At the r2SCAN level, ScAl3N4 (Cm) shows an energy separation ΔE to the next valence band of 0.08 eV. According to r²SCAN+rVV10, tetragonal Cs2TlCd2Br7 (I4/mmm) has an energy separation ΔE to the next valence band of 0.00 eV.